Simulation summary

When Mg6RhAg2 (P-3m1) is calculated with DFT (r2SCAN), the unscreened Drude plasma frequency ħω_p is 6.51 eV, the lowest principal unscreened plasma frequency is 6.22 eV, the energy of the lowest plasmon mode is 10.72 eV, the plasmonic figure of merit −ε′/ε″ at 633 nm is 0.69, the αs (opaque sample) is 25 % and the daylight transmission at 10 nm thickness is 22 %.